Simulation summary

* Ti2PdAl8 [P4/mmm]: DFT-PBEsol unit cell volume (11 atoms) 174.6 Å³, volume per atom 15.88 Å³
* AgCuI2 [I4/mcm]: DFT (LDA) unit cell volume 388.9 Å³, number of formula units Z 4
* PbRbGeO<sub>3</sub>F [No. 187]: DFT-r2SCAN unit cell volume (Z = 1) 140.5 Å³
* SnZrNi<sub>2</sub> [No. 194]: DFT-r2SCAN conventional cell volume (Z = 2) 126.7 Å³
* PdCoSe<sub>4</sub> [No. 14]: DFT-r2SCAN volume of the conventional unit cell 225.4 Å³, number of formula units Z 2
* Tl3IrCl6 [P21/c]: r2SCAN+rVV10 volume of the unit cell (Z = 2) 547.4 Å³
* GaPSiS [No. 156]: r2SCAN+rVV10 cell volume 84.86 Å³, number of formula units Z 1
* ZnRhRuTi [No. 216]: PET-OMat-S (machine-learned potential) unit cell volume (16 atoms) 226.6 Å³
* iron disilicide [No. 225]: DFT-r2SCAN volume of the conventional unit cell 154.9 Å³, number of formula units Z 4
* Li<sub>5</sub>Ca<sub>3</sub>C<sub>7</sub>N<sub>5</sub> [No. 8]: DFT-r2SCAN unit cell volume (40 atoms) 486.4 Å³
* NaSbTeS [No. 160]: r2SCAN+rVV10 unit-cell volume (hexagonal axes) 319.1 Å³, number of formula units Z 3, volume per atom 26.59 Å³
* Hf<sub>2</sub>MgN<sub>3</sub> [No. 160]: DFT-PBEsol cell volume V (hexagonal axes, 18 atoms) 215.6 Å³, volume per atom 11.98 Å³
* Ni4Pt4Cu [I4/mmm]: MACE-MPA-0 (machine-learned potential) cell volume V (Z = 2) 240.5 Å³
* Sc2HfO5 [Pnma]: DFT-r2SCAN volume of the unit cell (Z = 4) 331.8 Å³
* BiZnBaSb [No. 139]: PET-OMAD-S (machine-learned potential) unit cell volume 480.6 Å³, number of atoms in the cell 16, volume per atom 30.04 Å³
* MgCdS2 [P4/mmm]: DFT-PBE unit-cell volume 78.16 Å³, number of formula units Z 1, volume per atom 19.54 Å³
* Mo<sub>3</sub>Ti<sub>12</sub>CsC<sub>12</sub>O<sub>6</sub> [No. 189]: DFT-r2SCAN conventional cell volume (34 atoms) 410.0 Å³, volume per atom 12.06 Å³
* La4SSe5 [Immm]: PET-OMAD-S (machine-learned potential) unit-cell volume 616.6 Å³, number of formula units Z 2
* alpha-beryllium chloride [No. 72]: PET-OMAD-S+D3(BJ) (machine-learned potential) unit-cell volume (Z = 4) 249.0 Å³, volume per atom 20.75 Å³
* L21-AlNi<sub>2</sub>Ti: optB88-vdW cell volume 203.9 Å³, number of formula units Z 4
* GdSeAt [No. 59]: r2SCAN+rVV10 cell volume (6 atoms) 225.4 Å³
* Pd<sub>3</sub>Sr<sub>2</sub>O<sub>5</sub> [No. 65]: r2SCAN+rVV10 unit cell volume (20 atoms) 280.0 Å³
* gold difluoride [No. 64]: r2SCAN+D3(BJ) cell volume 182.2 Å³, number of formula units Z 4
* TmMg<sub>3</sub> [No. 221]: MACE-MPA-0 (machine-learned potential) cell volume (Z = 1) 99.65 Å³
* BiNaSe<sub>2</sub> [No. 227]: r2SCAN+rVV10 unit cell volume (64 atoms) 1684 Å³
* AgCaAs [No. 187]: DFT (LDA) volume of the unit cell (Z = 1) 64.53 Å³
* Pt<sub>3</sub>NiSi<sub>4</sub> [No. 11]: DFT-r2SCAN unit-cell volume (Z = 2) 229.0 Å³
* K2NaNbSe4 [I-42m]: HISS volume of the conventional unit cell (Z = 2) 484.0 Å³, volume per atom 30.25 Å³
* K2Sc2TiS6 [C2/m]: DFT-r2SCAN volume of the unit cell (22 atoms) 524.9 Å³, volume per atom 23.86 Å³
* Al<sub>2</sub>Mn<sub>2</sub>Si [No. 164]: DFT-r2SCAN cell volume (Z = 1) 72.31 Å³, volume per atom 14.46 Å³
* strontium gallate [No. 59]: PBE0 unit-cell volume (28 atoms) 352.5 Å³
* sodium orthoniobate [No. 215]: DFT-r2SCAN volume of the conventional unit cell 126.2 Å³, number of formula units Z 1